Calculated properties

HSE06 hybrid DFT predicts that Bi3ScMo2O12 in C2/c has a theoretical min. direct gap of 3.91 eV, a theoretical fundamental gap including spin–orbit effects of 3.71 eV and a theoretical spin-orbit-corrected direct band-gap energy of 3.74 eV.
r2SCANh gives MgGa2S4 in I-4 a theoretical min. direct gap of 4.03 eV, a theoretical fundamental gap including spin–orbit effects of 4.01 eV, a calculated density of 3.13 g/cm3 and a ΔE vs. competing phases of 5 meV atom⁻¹.
HSE06 hybrid DFT gives ZnS in P3m1 a theoretical min. direct gap of 3.38 eV and a theoretical fundamental gap including spin–orbit effects of 3.36 eV. When ZnS (phase not stated) is measured, the band gap is 3.7 eV (bulk). When ZnS (sphalerite, F-43m) is measured, the band gap is 3.6 eV (at Γ).
HSE06 hybrid DFT gives SrY4Si3O13 in P1 a theoretical min. direct gap of 5.98 eV and a theoretical fundamental gap including spin–orbit effects of 5.98 eV.
HSE06 hybrid DFT predicts that AcRuO4Cl in No. 12 has a theoretical min. direct gap of 2.35 eV.
HSE06 hybrid DFT predicts that Lu2WO6 in No. 13 has a theoretical min. direct gap of 4.75 eV and a theoretical fundamental gap including spin–orbit effects of 4.66 eV.
HSE06 hybrid DFT predicts that Pb4Ho3LuO14 in No. 166 (remark: 4f levels left out) has a theoretical min. direct gap of 2.24 eV and a theoretical fundamental gap including spin–orbit effects of 2.21 eV.
r2SCAN+rVV10 predicts that BiSeAt in No. 156 has a theoretical min. direct gap of 1.70 eV, a theoretical fundamental gap including spin–orbit effects of 0.22 eV and a theoretical spin-orbit-corrected direct band-gap energy of 0.30 eV.
r2SCAN+U predicts that MgV4O8 in No. 5 has a theoretical min. direct gap of 0.80 eV.
HSE06 hybrid DFT predicts that Sb5O7I in No. 190 has a theoretical min. direct gap of 3.56 eV, a theoretical fundamental gap including spin–orbit effects of 3.30 eV and a theoretical spin-orbit-corrected direct band-gap energy of 3.37 eV. In the lab, Sb5O7I (2MC, P21/c) shows an optical gap of 3.3 eV (single crystal, 298 K, optical absorption edge).
HSE06 hybrid DFT gives Rb2Ni2ZrSe4 in No. 2 a theoretical min. direct gap of 0.50 eV.
r2SCAN meta-GGA predicts that AgMgGaF6 in P-31c has a theoretical min. direct gap of 2.98 eV.